Computed values

formula  space group  system  theory  remark  result
C1 N1 Ti6 Zn2  Fm-3m  -  DFT-r2SCAN  -  elastic constant C11 352 GPa; elastic constant C12 74.5 GPa; elastic constant C44 95.5 GPa
Au1 Ir1 Mn1 Pt1  Pmmm  fixed TiIrPtAu cell  PET-OMat-S (machine-learned potential)  -  frequency of the lowest Γ-point optical mode (negative values denote imaginary frequencies) 87.01 1/cm
Fe2 Se3 V1  P21/m  -  r²SCAN+rVV10  -  exfoliation energy (E_exf) 19.8 meV/Å^2; E_exf 65 meV per atom; ionization potential of the 2D sheet 5.12 eV; monolayer EA 4.83 eV
La2BC2  C2/m  -  DFT-r2SCAN  -  DOS-weighted average of E − EF over occupied C 2p states -3.05 eV
In2BrI  -  sheet  DFT-r2SCAN  doubtful  ionization potential (IP) 5.90 eV
carborundum  P42/mnm  (001) plane strained biaxially by +1.6%, remaining dimensions unchanged  WC  -  elastic strain energy 7.417 meV per atom; average in-plane stress (tensile positive) 7.520 GPa
Bi1 Mg2 Se1  R-3m  -  DFT-r2SCAN  -  unscreened Drude plasma frequency ħω_p 4.73 eV; smallest principal value of unscreened ħω_p 0.58 eV; lowest plasmon frequency 15.37 eV; onset of interband transitions 1.23 eV; solar absorptance αs (opaque) 53 %
Al1 O12 P2 S1 Ta1  Cc  -  DFT-r2SCAN  signs depend on the cell's orientation  clamped-ion electro-optic coefficient r11 -0.72 pm/V; clamped-ion electro-optic coefficient r33 1.07 pm/V; clamped-ion electro-optic coefficient r23 -0.40 pm/V; clamped-ion electro-optic coefficient r13 -0.65 pm/V; clamped-ion electro-optic coefficient r42 -0.42 pm/V; clamped-ion electro-optic coefficient r21 0.57 pm/V
rock-salt lanthanum monotelluride  Fm-3m  -  DFT-r2SCAN  -  spectral bandwidth of optical hyperbolicity 0.00 eV; metric chroma (C*) 28; CIELAB L* 54; a* (CIE 1976 L*a*b*) 15; CIE 1976 colour parameter b* 24; lowest of the three principal plasma energies 4.95 eV
Co1 Fe1 Ni6  P4/mmm  -  DFT-r2SCAN  -  hyperbolic spectral bandwidth Δ(ħω) 0.00 eV; interband ε2 averaged over 800–2500 nm 35
LiNiNp2S5  Cmc21  -  DFT-HSE06  -  calculated bandgap Eg for a single spin orientation 1.29 eV
Cl6 Li1 Mo1 Tl2  R-3m  -  r²SCAN+U+rVV10  -  distance between the nearest molybdenum and chlorine atoms 2.45 Å; distance between the nearest lithium and chlorine atoms 2.46 Å; distance between the nearest thallium and chlorine atoms 3.44 Å
K3 N6 Np1 Th2  C2/m  -  DFT-r2SCAN  -  ΔHf -1.10 eV atom⁻¹
BaCaZn10  Pmmm  -  DFT-r2SCAN  -  intensity reflection coefficient at 450 nm 68 %; intensity reflection coefficient at 550 nm 67 %; intensity reflection coefficient at 633 nm 63 %; intensity reflection coefficient at 650 nm 64 %
La5 Ru1  C2/m  -  DFT-r2SCAN  -  volume 33.2 Å³ per atom
CaGa3(BO3)4  R32  -  DFT-r2SCAN  -  volume 9.7 Å³ per atom
SrIn2P2  R-3m  -  DFT-PBEsol  -  frequency of the lowest Γ-point optical mode (negative values denote imaginary frequencies) 61.63 1/cm
C2 Ir1 Ti4  Cmcm  -  DFT-r2SCAN  -  σ_abs/V for a small spherical nanoparticle in water at λ = 400–700 nm 12 μm²/μm³; σ_abs/V for a small spherical nanoparticle in water at λ = 700–1350 nm 4.4 μm²/μm³
Sc3NiGa3Si2  P-62m  -  DFT-HSE06  -  calculated electronic band gap 0.00 eV
PbCdSe2  P3m1  -  rVV10  -  Debye temperature from elastic constants 119.8 K
Fm-3m Ir2P(110) on P42/mnm SnO2(110)  -  -  r²SCAN+rVV10  this method failed a lab check: work of separation  W_sep 1.44 J/m2
ordered In0.625Ga0.375Se0.5S0.5  P1  selenium-site antimony (Sb_Se) (site 2 of 4), 1 in every 8 substituted  HSE06+D3(BJ)  -  calculated largest gap near EF 0.443 eV; calculated E_LUMO − E_HOMO 0.000 eV; total spin magnetic moment of the cell 1 μB; maximum spin magnetic moment on a single atom 0.206 μB
KLi2AsSe4  I-42m  As on Li's site  DD-RSH-CAM  further charges may be stable  (2+/+) CTL above the VBM 1.21 eV; (2+/+) CTL below the CBM 1.30 eV; (+/0) CTL above the VBM 1.70 eV; (+/0) CTL below the CBM 0.81 eV
ordered Ge0.5Si0.5O2  Cmmm  temperature: 300  Boltzmann equation in r²SCAN  -  average lattice thermal conductivity at 300 K (r2SCAN) 52.3 W/mK; κ_lat along the lowest-conductivity axis (T = 300 K, BTE, r²SCAN) 40.56 W/mK; lattice thermal conductivity anisotropy ratio κ_max/κ_min at 300 K (BTE, r2SCAN) 1.68; average phonon broadening relative to mode frequency at 300 K from the BTE with the r2SCAN functional 0.69 %; wave-like tunneling fraction of the lattice thermal conductivity at 300 K from the Boltzmann transport equation with r2SCAN 0.69 %
Sc4GeS3  I4/mmm  -  DFT-r2SCAN  -  unscreened Drude plasma frequency ħω_p 4.58 eV; smallest principal value of unscreened ħω_p 4.33 eV; lowest plasmon frequency 18.77 eV; solar absorptance αs (opaque) 54 %; VLT (10 nm film) 44 %; hyperbolic spectral bandwidth Δ(ħω) 0.00 eV
Ag1 Ga3 Lu2  P3m1  -  DFT-r2SCAN  -  volume 19.7 Å³ per atom
Cu1 Nb1 Ru1  I4mm  -  SG4  -  DOS near EF (about ±0.2 eV) 0.716 states/eV per atom; avg. Fermi velocity vF 2.019 10⁵ m/s; Hill shear modulus 62.59 GPa; Hill Young's modulus EH 171.6 GPa; elastic constant C11 262.7 GPa; elastic constant C12 238.1 GPa
gallium orthovanadate  I-4  -  DD-r²SCANH with spin-orbit coupling  -  Eg^dir − Eg (DD-r2SCANH) 0.26 eV
Ba1 Cl1 Co1 O2  Cmcm  -  DFT-HSE06  -  largest absolute integrated magnetization in any Co atomic sphere 1.72 μB
C2 Ge1 Sc4 Zn1  P-6m2  -  DFT-r2SCAN  -  scandium 3d density of states at the Fermi energy per eV per scandium atom 0.30; zinc 3d density of states at the Fermi energy per eV per zinc atom 0.004; germanium 4s density of states at the Fermi energy per eV per germanium atom 0.018; germanium 4p density of states at the Fermi energy per eV per germanium atom 0.33; carbon 2p density of states at the Fermi energy per eV per carbon atom 0.025
Cl3 F6 Na2  C2/c  -  DFT-r2SCAN  -  magnetization M 0.09 μB/atom
Al9 La1 Sr2  R-3m  -  DFT-r2SCAN  -  ΔHf -0.30 eV atom⁻¹